Simulation summary

When cubic CaYAuAg in F4̄3m, no. 216 is calculated with PBEsol, the conventional cell volume (16 atoms) is 362.8 Å³ and the volume per atom is 22.68 Å³. We ran HISS on Ru2Ir in P-6m2 and found that its unit cell volume is 79.61 Å³ and its number of formula units Z is 2. We ran MACE-MPA-0 (machine-learned potential) on hexagonal LiAgGe₂ in P6̄m2, no. 187 and found that its unit cell volume (Z = 1) is 124.6 Å³ and its volume per atom is 31.15 Å³. We ran r2SCAN+rVV10+SOC on trigonal Y₃BiSe₄F₄ in P3m1, no. 156 and found that its volume of the conventional unit cell (12 atoms) is 230.3 Å³. When La2SSeH2 in P-3m1 is calculated with PBEsol, the unit cell volume is 108.6 Å³, the number of formula units Z is 1 and the volume per atom is 18.10 Å³. We ran r2SCAN on orthorhombic In₂Al₂GaN₄As in Imm2, no. 44 and found that its unit-cell volume (20 atoms) is 285.7 Å³. We ran PBEsol on Ta5WRu4 in P4/mmm and found that its cell volume V (Z = 1) is 157.0 Å³. We ran PBEsol on rhombohedral YTiN₂ in R3̄m, no. 166 and found that its unit-cell volume (hexagonal axes, 12 atoms) is 137.5 Å³. We ran r2SCAN on tetragonal Mo₃Au₂ in I4/mmm, no. 139 and found that its unit cell volume is 164.3 Å³, its number of atoms in the cell is 10 and its volume per atom is 16.43 Å³. We ran vdW-DF3-opt2 on Cu2ScInS3Te in P1 and found that its volume of the unit cell (Z = 1) is 177.2 Å³. We ran r2SCAN on Sn2GeTe3 in C2/c and found that its unit cell volume is 730.7 Å³, its number of atoms in the cell is 24 and its volume per atom is 30.45 Å³. When orthorhombic Zn₆Se₄TeS in C222, no. 21 is calculated with r2SCAN, the volume of the conventional unit cell is 553.7 Å³ and the number of formula units Z is 2. We ran MS2 on trigonal NaRhSe₂ in P3̄m1, no. 164 and found that its volume of the unit cell is 81.47 Å³ and its number of atoms in the cell is 4. When hexagonal NaBeAs in P6₃/mmc, no. 194 is calculated with PBEsol, the unit-cell volume (6 atoms) is 110.9 Å³. We ran r2SCAN+rVV10 on orthorhombic ZnPtS₂ in Pnnm, no. 58 and found that its unit-cell volume (Z = 4) is 297.6 Å³. We ran r2SCAN on BaSrCu2Ga2 in P-3m1 and found that its cell volume V (6 atoms) is 151.6 Å³. We ran rev-vdW-DF2 on rhombohedral Bi₂SnS₄ in R3̄m, no. 166 and found that its cell volume V (hexagonal axes, 21 atoms) is 540.5 Å³. When orthorhombic Ba₂CuS₃ in Cmcm, no. 63 is calculated with r2SCAN, the conventional cell volume (Z = 4) is 667.0 Å³ and the volume per atom is 27.79 Å³. When Rb2HgSnTe4 in I-42m is calculated with PET-OMAD-S (machine-learned potential), the unit cell volume (Z = 2) is 560.4 Å³. We ran r2SCAN on cubic BaTaO₃ in Pm3̄m, no. 221 and found that its volume of the unit cell (5 atoms) is 68.50 Å³ and its volume per atom is 13.70 Å³. When orthorhombic Zn₅Se₂S₂Te in Imm2, no. 44 is calculated with r2SCAN, the cell volume (20 atoms) is 449.2 Å³. When hexagonal HfTe in P6̄m2, no. 187 is calculated with GAM (remark: doubtful: it relaxed to a cell whose proportions differ from the given one's by over 8%), the unit-cell volume is 45.71 Å³ and the number of atoms in the cell is 2. We ran r2SCANh on zircon-type EuVO₄ and found that its cell volume V is 331.4 Å³ and its number of atoms in the cell is 24. When monoclinic HfTi₅N₆ in C2/m, no. 12 is calculated with r2SCAN+rVV10, the cell volume is 235.9 Å³, the number of atoms in the cell is 24 and the volume per atom is 9.830 Å³. We ran PBE on zinc-blende GaSb in F-43m and found that its volume of the conventional unit cell (8 atoms) is 240.3 Å³. We ran HSE06 on hexagonal Zr₂CSb in P6₃/mmc, no. 194 and found that its unit cell volume is 142.0 Å³ and its number of atoms in the cell is 8. We ran HSE06+D3 on Ag2In2Te3S in C2 and found that its cell volume V is 477.9 Å³, its number of atoms in the cell is 16 and its volume per atom is 29.87 Å³. We ran r2SCAN on tetragonal Y₂Ru₅GeSi₂ in P4/mbm, no. 127 and found that its conventional cell volume is 313.8 Å³ and its number of atoms in the cell is 20. We ran r2SCAN+rVV10 on orthorhombic NaTe₂ in Pnnm, no. 58 and found that its cell volume (Z = 2) is 193.0 Å³ and its volume per atom is 32.17 Å³. When orthorhombic InGa₅P₃As₃ in Pmm2, no. 25 is calculated with PBEsol, the volume of the conventional unit cell is 266.6 Å³ and the number of formula units Z is 1. We ran r2SCAN on leiteite ZnAs₂O₄ and found that its unit cell volume (Z = 4) is 409.4 Å³. When tetragonal LiCuH in P4/mmm, no. 123 is calculated with r2SCAN+SOC, the cell volume V (Z = 1) is 27.93 Å³ and the volume per atom is 9.311 Å³.